Within r2SCAN, SrCaPd4In2 [#187] is found to have a NN Pd–In separation of 2.73 angstrom, a NN Ca–Pd separation of 2.89 angstrom and a NN Sr–Pd separation of 3.19 angstrom.
Within r2SCAN with HSE06 band edges, a sulfur vacancy defect in RbCu2VS4 [#40] (Wyckoff position 4b at (0.25, 0.3, 0.51), most favourable chemical potential limit for the defect) (remark: further charges may be stable) is found to have a defect formation energy of the +1 charge state for E_F at the valence band edge of 0.88 eV and a defect formation energy of the 0 charge state for E_F at the valence band edge of 2.05 eV.
CoF3 [#15] was studied in r2SCAN+U and HSE06, where its optical permittivity ε_opt equals 2.94, its ionic contribution to the dielectric constant equals 5.50, its real part of the refractive index equals 1.71, its birefringence δ equals 0.067, its sub-gap reflectivity R equals 0.069 and its electronic contribution to the polarizability equals 4.49 Å³ per formula unit. In the lab, CoF3 (R-3c) shows a refractive index of 1.703 (at 589 nm, middle principal value).
LaYSeS (11-20) [#160] (slab thickness = 16.1 Å) was studied in PBEsol, where its surface formation energy equals 1.10 J m⁻².
Nb6Mo5Si [#71] was studied in r2SCAN, where its bare intraband plasma frequency ħω_p equals 4.26 eV, its smallest principal value of unscreened ħω_p equals 3.97 eV, its energy of the lowest plasmon mode equals 15.27 eV, its plasmonic quality factor −ε_1/ε_2 at 633 nm equals 0.02, its solar absorptance of an opaque sample equals 36 % and its fraction of daylight transmitted by a 10-nm-thick film equals 14 %.
Y3Ru2Ga9 [Immm] was studied in r2SCAN, where its average Bader volume of Y equals 15.5 Å^3, its average Bader volume of Ru equals 19.7 Å^3 and its average Bader volume of Ga equals 17.8 Å^3.
Within r2SCAN, B2 ScPt [Pm-3m] is found to have a pressure coefficient of the highest-frequency mode of 3.3 cm-1/GPa, a Grüneisen parameter of the highest-frequency mode of 3.10, a minimum Grüneisen coefficient of vibrational modes with wavenumbers of at least 50 cm-1 of 3.1 and a bulk modulus of 151 GPa.
Fe4AsP [#74] was studied in HSE06 (remark: not the ground state; doubtful: it relaxed to a cell whose proportions differ from the given one's by over 8%), where its near-Fermi-level density of states (DOS, window half-width ≈ 0.4 eV) equals 0.290 states/eV per atom, its spin polarization near the Fermi level equals -11.70 % and its maximum local spin moment equals 3.388 Bohr magnetons.